DFT results

Crystal	Symmetry	Case	Method	Result
R-3c NdAlO3(0001) on P63mc BeO(0001)A, fit 2	-	-	r2SCAN+rVV10	work of separation 2.79 J/m²; shortest distance across 1.51 Å; interface dipole 1.50 eV
tristrontium aluminate	No. 18	(100) face	DFT (r2SCAN)	surface ionization energy 3.86 eV